Simulation summary

* AgReO4 (space group I41/a): r2SCAN conventional cell volume (Z = 4) 333.6 Å³
* MnFe3Co10 (space group Pm, No. 6): MEAM (force field) unit cell volume 158.0 Å³, number of formula units Z 1
* YIn2GaSb4 (space group Pmm2, No. 25): MACE-MPA-0 (machine-learned potential) unit cell volume 219.9 Å³, number of atoms in the cell 8
* Hf2TiIrSi4 (space group Pm, No. 6): r2SCAN unit-cell volume (8 atoms) 124.7 Å³
* TaMoS3Se (space group P3m1, No. 156): PBE+D3(BJ) cell volume (6 atoms) 111.7 Å³, volume per atom 18.62 Å³
* NbCo2Ti (space group Fm-3m, No. 225): LAK volume of the unit cell (16 atoms) 237.4 Å³, volume per atom 14.84 Å³
* CdGa2Se3Te (space group P1, No. 1): r2SCAN cell volume V 194.7 Å³, number of formula units Z 1
* CsLiAg2Br4 (space group I222, No. 23): r2SCAN (remark: doubtful: two programs disagree under PBEsol) unit-cell volume (16 atoms) 517.8 Å³
* GeSi2N4 (space group P2_1/m, No. 11): PBEsol cell volume (Z = 2) 155.2 Å³, volume per atom 11.09 Å³
* Mg8Al (space group I4/mmm, No. 139): r2SCAN+rVV10 unit cell volume 390.4 Å³, number of formula units Z 2
* K2Na2OSe (space group P4mm, No. 99): Hartree-Fock unit cell volume (Z = 1) 142.2 Å³, volume per atom 23.71 Å³
* InSn (space group Pm-3m, No. 221): MACE-MPA-0 (machine-learned potential) unit cell volume (Z = 1) 54.70 Å³